{"compound": "ZrTa3CrN5 (zirconium tantalum chromium nitride)", "space_group": "R3m", "method": "PBEsol+DMFT", "long-time d-shell moment in the paramagnet (maximum over sites) [μ_B]": 2.415, "maximum short-time (τ = 0) d-shell moment [μ_B]": 2.778}
{"compound": "Zr-Mg-In compound Zr2MgIn", "space_group": "I4/mmm", "method": "PBEsol", "elastic stiffness constant C13 [GPa]": 71.37, "elastic stiffness constant C33 [GPa]": 122.6, "elastic stiffness constant C44 [GPa]": 79.76, "direction-averaged ωp [eV]": 4.269, "ωp (basal plane) [eV]": 4.806, "unscreened plasma frequency along c [eV]": 2.910}
{"compound": "KPt6AgB2", "space_group": "P6/mmm", "method": "r2SCAN", "DOS(EF) (with SOC) [per eV per atom]": 0.33}
{"compound": "Nb5GeSb2", "space_group": "I4/mcm", "method": "r2SCAN+rVV10", "average volume per atom [Å³ per atom]": 18.1}
{"compound": "Sc3HfAs4 (scandium hafnium arsenide)", "space_group": "Cmmm", "method": "r2SCAN", "bare Drude plasma energy [eV]": 4.10, "energy of the lowest-lying plasmon [eV]": 17.88, "solar absorptivity of the opaque material [%]": 58, "visible transmittance T_vis at a film thickness of 10 nm [%]": 34, "hyperbolic spectral bandwidth Δ(ħω) [eV]": 0.00, "average interband contribution to Im(ε) in the 800–2500 nm range": 7.1}
{"compound": "Hg2MgSSe2", "space_group": "Cmc21", "method": "r2SCAN", "minimum optical phonon frequency ω_min at the Γ point (imaginary modes negative) [1/cm]": 22.62}
{"compound": "Sr5GaGe2 (strontium gallium germanide)", "space_group": "I4/mcm", "method": "r2SCAN", "first-neighbor distance r(Ge–Ge) [Å]": 2.61, "first-neighbor distance r(Sr–Ge) [Å]": 3.29, "first-neighbor distance r(Sr–Ga) [Å]": 3.53}
{"compound": "V2GaC (vanadium gallium carbide)", "space_group": "P63/mmc", "method": "PBEsol+DMFT at 600 K with a fixed double counting, paramagnetic", "DMFT spectral gap in the paramagnetic state [eV]": 0.0, "DMFT mass enhancement": 1.23, "DMFT-calculated electronic heat capacity coefficient per f.u. [mJ/(mol K²)]": 6.7, "largest equal-time local moment along one axis in DMFT [μ_B]": 1.80, "largest long-time local moment (z component, paramagnetic DMFT) [μ_B]": 0.14}
{"compound": "Ti-W-Mo-Al compound TiW2Mo4Al", "space_group": "R3m", "system": "-2% uniaxial strain along [0001]", "method": "PBEsol", "average volume per atom [Å³ per atom]": 15.2}
{"compound": "Ag5TeO4", "space_group": "C2/m", "method": "r2SCAN", "46 component of the elastic stiffness tensor in Voigt notation [GPa]": -1.3}
{"compound": "α-SnO", "space_group": "P4/nmm", "method": "SCAN", "ΔHf [eV/atom]": -1.34, "experiment": "formation enthalpy -280.7 kJ/mol (298 K)"}
{"compound": "GeTa8TeO25", "space_group": "I-4", "method": "a calculation of effective masses (r2SCAN on HSE06's structure, without spin-orbit coupling)", "electron DOS mass [m_e]": 3.42, "hole DOS mass [m_e]": 4.66, "mean hole effective mass mh* [m_e]": 4.53, "smallest vertical gap to the next band up among states near the conduction band edge [eV]": 0.93, "minimum directional electron effective mass [m_e]": 0.76, "electron effective mass in the heaviest direction [m_e]": 32.97}
{"compound": "BaMg9Au3", "space_group": "C2/m", "method": "r2SCAN", "hyperbolic spectral bandwidth Δ(ħω) [eV]": 0.00, "average interband contribution to Im(ε) in the 800–2500 nm range": 54}
{"compound": "Cd2Pb6SeTe7", "space_group": "Pm", "method": "HSE06", "calculated maximum gap around the Fermi energy [eV]": 0.908, "calculated HOMO-LUMO energy gap ΔEHL [eV]": 0.908}
{"compound": "LiAcO2 (lithium actinium oxide)", "space_group": "Cmcm", "method": "r2SCAN", "electron effective mass mn* (density of states) [m_e]": 0.59, "effective density of states for electrons at room temperature [cm^-3]": 1.1e+19, "energy separation to the next conduction band [eV]": 1.97, "mh* [m_e]": 1.1, "DOS effective mass m*_DOS (holes) [m_e]": 3.4, "Nv at room temperature [cm^-3]": 1.6e+20}
{"compound": "Ca-Sc-Au-Sn compound CaScAuSn", "space_group": "F-43m", "system": "197Au Mössbauer resonance", "method": "r2SCAN", "ΔEQ(Au) [mm/s]": 0.00}